## InZn2La3 (P4/mmm)
r²SCAN results
reflectance (450 nm): 60 %
reflectance (550 nm): 63 %
reflectance (633 nm): 57 %
reflectance (650 nm): 57 %

## Pt3RhSc3 (R-3)
r²SCAN results
reflectance (450 nm): 44 %
reflectance (550 nm): 50 %
reflectance (633 nm): 55 %
reflectance (650 nm): 56 %

## AgRh2Ca4 (I4/mmm)
r²SCAN results
reflectance (450 nm): 46 %
reflectance (550 nm): 54 %
reflectance (633 nm): 57 %
reflectance (650 nm): 58 %

## CuY4Se3 (I4/mmm)
r²SCAN results
reflectance (450 nm): 28 %
reflectance (550 nm): 33 %
reflectance (633 nm): 39 %
reflectance (650 nm): 40 %

## Au2CaGe (Pnma)
r²SCAN results
reflectance (450 nm): 53 %
reflectance (550 nm): 45 %
reflectance (633 nm): 43 %
reflectance (650 nm): 45 %

## Au3MoTi4 (P4/mmm)
r²SCAN results
reflectance (450 nm): 49 %
reflectance (550 nm): 56 %
reflectance (633 nm): 52 %
reflectance (650 nm): 52 %

## Co3Zr2Si (P6_3/mmc)
r²SCAN results
reflectance (450 nm): 60 %
reflectance (550 nm): 55 %
reflectance (633 nm): 59 %
reflectance (650 nm): 60 %

## Au2PdMg8 (Immm)
r²SCAN results
reflectance (450 nm): 68 %
reflectance (550 nm): 61 %
reflectance (633 nm): 60 %
reflectance (650 nm): 61 %

## Ca2PdZn3Ga4 (P-4m2)
r²SCAN results
reflectance (450 nm): 51 %
reflectance (550 nm): 66 %
reflectance (633 nm): 74 %
reflectance (650 nm): 75 %

## Cu2SrP2 (P4/nmm)
r²SCAN results
reflectance (450 nm): 34 %
reflectance (550 nm): 24 %
reflectance (633 nm): 37 %
reflectance (650 nm): 39 %

## AuPdCa2 (P4/mmm)
r²SCAN results
reflectance (450 nm): 49 %
reflectance (550 nm): 61 %
reflectance (633 nm): 69 %
reflectance (650 nm): 71 %

## Ir2Co3 (C2/m)
r²SCAN results
reflectance (450 nm): 65 %
reflectance (550 nm): 64 %
reflectance (633 nm): 64 %
reflectance (650 nm): 64 %